r²SCAN shifted to the HSE06 gap predicts that zincblende MnSe (F-43m, #216) has a lowest photon energy with direct absorption coefficient α_dir ≥ 10 μm⁻¹ of 3.80 eV, an α at 589 nm (direct transitions only) of 0.00 per μm and an ideal solar cell efficiency for a 0.5 μm thick absorber with direct absorption only of 1.1 %.